DFT results

Y3CuGeS7 (space group P63), Ge vacancy | r2SCAN with HSE06 band edges (remark: further charges may be stable) | N_unpaired (q = +2) 0.00 | N_unpaired (q = +1) 1 | N_unpaired (q = 0) 0.00 | N_unpaired (q = -2) 0.00 | N_unpaired (q = -4) 0.00
Ca2Mg5Si8O22(OH)2 (space group C2/m, No. 12) | PBE+D3 (remark: of the electrons alone, at long wavelengths) | optical index n 1.66 | birefringence δ 0.0360; vs measured: refractive index 1.616 (tremolite, single crystal, at 589 nm, single listed index), size of the birefringence 0.026 (tremolite, at 589 nm)
Sc6TeO12 (space group R-3, No. 148) | PBEsol | average volume per atom 11 Å³/atom
MnN (space group I4/mmm, No. 139) | PBEsol | speed of sound (shear waves, polycrystal) 4.373 km s⁻¹ | θ_D^el 708.2 K
ZnIn2Te2Se2 (space group P1, No. 1), evaluated at temperature T = 600 K | r2SCAN+rVV10 | size of cubic forces relative to harmonic forces in per cent for classical thermal motion 28 | four-phonon percentage of the total scattering rate of heat-carrying phonons 16 | off-diagonal contribution to lattice thermal conductivity in percent 4
Ga3AlP4 (space group P-43m, No. 215), evaluated at temperature T = 300 K | r2SCAN | size of cubic forces relative to harmonic forces in per cent for classical thermal motion 15 | four-phonon percentage of the total scattering rate of heat-carrying phonons 8 | off-diagonal contribution to lattice thermal conductivity in percent 0.00
LaPtAuSi2 (space group P4/nmm, No. 129) | r2SCAN | stiffness coefficient c11 226 GPa | stiffness coefficient c12 76.7 GPa | stiffness coefficient c13 104 GPa | stiffness coefficient c33 218 GPa | stiffness coefficient c44 76.2 GPa | stiffness coefficient c66 47.5 GPa
Na2Li2SrP2 (space group R-3m) | LDA | average electron effective mass 0.38 m0
MgPuN2 (space group C2/m) | r2SCAN | cohesive energy 4.88 eV atom⁻¹ | theoretical density 9.07 g/cm³ | formation enthalpy with spin-orbit coupling -1.288 eV atom⁻¹
ZnSeO3·H2O (space group P21/c, No. 14), conduction electrons | HSE06+SOC | Seebeck coefficient at 300 K and a carrier concentration of 1e+18 cm⁻³ -723 uV/K | Seebeck coefficient at 300 K and a carrier concentration of 1e+19 cm⁻³ -525 uV/K | Seebeck coefficient at 300 K and a carrier concentration of 1e+20 cm⁻³ -329 uV/K | Seebeck coefficient at 300 K and a carrier concentration of 1e+21 cm⁻³ -148 uV/K
brannerite-type ZnV2O6, point defect Cl_O, lattice site 4i, frac. coords [0.35, 0, 0.89] | r2SCAN with HSE06 band edges | donor level (+/0) above E_v 2.38 eV | donor level (+/0) below E_c 1.43 eV
Nd5Tl3 (space group I4/mcm, No. 140) | r2SCAN | nearest-neighbour Nd–Nd distance 3.15 Å | nearest-neighbour Tl–Tl distance 3.15 Å | first-neighbor distance r(Nd–Tl) 3.25 Å
MgCdZn2Te4 (space group P3m1, No. 156) | r2SCAN | wavenumber of the lowest-lying optical phonon at the Brillouin zone centre (negative if imaginary) 27.50 cm⁻¹ | isotropic average of the lattice thermal conductivity tensor at 300 K 5.653 W m⁻¹ K⁻¹ | lattice thermal conductivity κ_⊥ (normal to c) at 300 K 6.265 W m⁻¹ K⁻¹ | c-axis lattice thermal conductivity at 300 K 4.429 W m⁻¹ K⁻¹ | Tr(κ_L)/3 at 300 K with zero isotopic mass variance 5.828 W m⁻¹ K⁻¹
CoNi2Cu3Al6 (space group Cmmm, No. 65), neutral point defect Va_Al (14-fold site), 24-site supercell | HISS | mean density of states in a window of roughly ±0.4 eV centred on E_F 0.236 states/eV per atom | spin polarization around the Fermi energy -7.14 % | net spin magnetic moment per cell 3.042 μ_B | max. atomic spin moment m_s 1.608 μ_B
a-Ge14Sb23Se63 | r2SCAN+rVV10 (remark: a learned potential made the glass) | clamped-ion relative permittivity 8.28 | ε_static 17.5
Ta3V2B6 (space group Cmmm, No. 65) | r2SCAN | interband contribution to ε_2 at 3 eV 15 | interband contribution to ε_2 at 5 eV 11